Simulation summary

1. Cu2Ga2Te3S (space group C2): r²SCAN with spin-orbit coupling Δ_SO (r2SCAN+SOC) 0.388 eV, VB-edge spin splitting Δ_v from r2SCAN 11 meV, linear-in-k spin-splitting parameter of the valence band edge from r²SCAN 0.55 eV Å, proportion of Rashba-type spin texture at the VB edge calculated with r²SCAN 84 %, fraction of the valence-band-edge spin texture along a single axis (r2SCAN) 78 %